Simulation summary

Ga5Sn (Immm) / DFT-r2SCAN / ε_2^inter(3 eV) 5.4 / ε_2^inter(5 eV) 1.5
RbErBeF6 (P21/m) / DFT-r2SCAN / effective mass of electrons in the [101] direction 0.57 m_e / electron effective mass m_e* along the b direction 0.58 m_e / electron effective mass m_e* at 6° to [10−1] 0.63 m_e
YPdAs (P4/nmm), P substituting for As (P_As), on 1 of 8 sublattice sites / DFT-PBEsol / D(E) averaged from about 0.4 eV below to about 0.4 eV above E_F 0.172 states/eV per atom
Ba2MnO3F (P4/nmm), absolute temperature 300 K / r²SCAN+U / v_median of heat carriers along the axis of smallest κ 2.0 km s⁻¹ / median phonon lifetime (heat-carrying modes, minimum-κ direction) 15 ps
Hf2Te3 (P-1) / r²SCAN+rVV10 / Drude plasma frequency 1.91 eV / r.m.s. Fermi speed 2.87 ×10⁵ m/s / product of electrical resistivity ρ and carrier mean free path λ 41.4 ×10⁻¹⁶ Ω m² / smallest intraband plasma frequency 1.40 eV / maximum Drude plasma frequency 2.23 eV / figure of merit ρλ along the optimal transport axis 30.9 ×10⁻¹⁶ Ω m²
ScCoBi7 (P63/mmc) / r²SCAN+rVV10 / density 9.52 g/cm^3 / formation energy with respect to competing phases 243 meV/atom / cohesive energy of the solid 2.95 eV per atom / electronic DOS g(E_F) 0.37 per eV per atom
Rb3GdSi2O7 (P63/mmc) / DFT-r2SCAN / E_hull 0.0 meV/atom / cohesive energy of the solid 5.61 eV per atom / density 4.50 g/cm^3
FeTiTaO6 (P42nm) / r²SCAN+U / average Bader charge of Fe 1.99 e / average Bader charge of Ti 2.43 e / average Bader charge of Ta 3.05 e / average Bader charge of O -1.25 e
K3NaNb4O12 (Im-3m) / r²SCAN+rVV10 / theoretical electronic band gap 2.0 eV
SrY3In4 (P4/mmm) / DFT-r2SCAN / abs. cross section per particle volume (small sphere in water, 400–700 nm) 15 μm²/μm³ / abs. cross section per particle volume (small sphere in water, 700–1350 nm) 4.4 μm²/μm³
CaNi2Al3 (Cmcm) / DFT-r2SCAN / ε_1 at 633 nm 0.42 / imaginary part of the dielectric function at 633 nm 14
Te2SO7(010) contacted by Ag(100) / r²SCAN+rVV10 with HSE06 band edges (remark: this method failed a lab check: a barrier's change between two metals on one substrate) / n-type barrier height 0.363 eV / p-type barrier height 4.46 eV
Ir3Ge7-type molybdenum antimonide / DFT-r2SCAN / Mo root mean square displacement (1D RMSD) at 0 K 0.033 angstrom / Sb root mean square displacement (1D RMSD) at 0 K 0.037 angstrom
BaPbTi2O6 (Pmm2) / DFT-HSE06 / lattice parameter a 3.913 angstrom / unit cell dimension b 5.663 angstrom / unit cell dimension c 5.740 angstrom / density 7.000 g/cm^3 / average nearest-neighbor distance ⟨d_NN⟩ 2.008 angstrom / Pb–neighbour distance averaged over the 11 closest atoms 2.796 angstrom
MgPSe3/SnS bilayer / r²SCAN+rVV10 with HSE06 band edges (remark: this method failed a lab check: barrier for holes) / VBO (SnS relative to MgPSe3) 1.525 eV
ZrOS(100) covered by YSe(100) / r²SCAN+rVV10 (remark: this method failed a lab check: work of separation) / work of separation 1.71 J/m^2
TaSnSe2 (P-6m2) / DFT-PBEsol / D(E) averaged from about 0.2 eV below to about 0.2 eV above E_F 0.403 states/eV per atom / mean Fermi speed 5.136 10⁵ m/s / Hill shear modulus 23.24 GPa / E_VRH 62.62 GPa / c11 133.8 GPa / c12 37.82 GPa
Mg3Ga2Se6 (R3) / r²SCAN+rVV10 / volume per atom 26 Å³/atom
HfZr2Ni4Sb4 (I-42m) / DFT-r2SCAN / theoretical lowest direct bandgap 1.12 eV / theoretical band gap including spin-orbit coupling 0.76 eV
Pd2Si–AlN(0001) interface / DFT-r2SCAN / interface energy E_int 2.21 J/m^2
lithium beryllium phosphate (R3) / r²SCAN + spin-orbit coupling / hole-band spin splitting 0.00 meV / spin-orbit-induced spin splitting in the conduction band 0.00 meV
CsRbHfMoN4 (P213), (110) facet / DFT-r2SCAN / surface energy σ 1.2 J/m^2
LaRh2Sn4 (Pnma), (101) facet, Sn-terminated, with Sn, Sn and 2 La beneath / DFT-r2SCAN / vertical relaxation of surface tin (negative towards the centre of the slab) 0.01 angstrom
C12H10Cl2Cu2N2 (P21/c) / r²SCAN+rVV10 / valence-band density-of-states effective mass 7.1 m_e / effective density of states for holes at T = 300 K 4.7e+20 per cm³ / splitting of the top two valence bands 0.00 eV